- Zn3InAlO6 (R3m): r2SCAN V_zz(In) 6.05 ×10²¹ V/m², EFG asymmetry parameter η at the In site 0.00, unsigned quadrupole coupling constant (QCC) of In 113 MHz, highest In NQR frequency 18.8 MHz, V_zz(Al) -2.53 ×10²¹ V/m², EFG asymmetry parameter η at the Al site 0.00
- VTe2 (P-6m2), -1% biaxial strain parallel to (0001): optB88-vdW+U largest on-site spin moment 1.878 Bohr magnetons
- K4Y3NpSe8 (R-3m): r2SCAN+rVV10 total magnetic moment per atom 0.00 μB/atom
- In3BN4 (P-43m): PBEsol volume 12.4 Å^3/atom
- ordered Ba0.5Sr0.5Ca2PBi (I4mm): AK13 (remark: doubtful) m_h* (harmonic average over directions) 1.420 m₀
- CaMg2AgIn4 (R-3m): r2SCAN R(450 nm) 73 %, R(550 nm) 73 %, R(633 nm) 78 %, R(650 nm) 78 %
- Cu2ZnSiSe2S2 (C2), electrons: r2SCAN with spin–orbit coupling max. power factor/τ (T = 300 K) 4.5 ×10¹⁰ W/(m K² s), max. power factor/τ (T = 600 K) 17 ×10¹⁰ W/(m K² s), max. power factor/τ (T = 900 K) 37 ×10¹⁰ W/(m K² s)
- MnOCl3 (P42/mnm): HSE06 calculated energy band gap 0.64 eV
- hexagonal perovskite Ba5Ta4O15, +2% biaxial strain parallel to (0001): HSEsol calculated smallest direct gap 4.335 eV
- MgV2Te4 (C2/m): rev-vdW-DF2 total magnetic moment per atom 0.57 μB/atom
- C8H16O4 (I4): r2SCAN+rVV10 mean Bader effective charge Q_B of C 0.49 e, mean Bader effective charge Q_B of H 0.04 e, mean Bader effective charge Q_B of O -1.14 e
- BaRhIrCu (R3m): r2SCAN elastic stiffness constant C11 237 GPa, elastic stiffness constant C12 93.6 GPa, elastic stiffness constant C13 19.0 GPa, elastic stiffness constant C33 125 GPa, elastic stiffness constant C44 8.7 GPa, elastic stiffness constant C14 5.3 GPa
- Ti6NiS2 (P-62m): r2SCAN ε″ (interband, 0.5 eV) 75, ε″ (interband, 0.75 eV) 52, ε″ (interband, 1 eV) 40, ε″ (interband, 1.25 eV) 43, ε″ (interband, 1.5 eV) 34, ε″ (interband, 2 eV) 25
- Na4NdPu3S8 (R-3m): r2SCAN electron band mass 8.40 m₀
- Ba3Cr2H12 (P-3m1): HSE06 calculated energy band gap 4.39 eV
- TiSn2 (I4/mcm): r2SCAN DOS at E_F with SOC 0.37 per eV per atom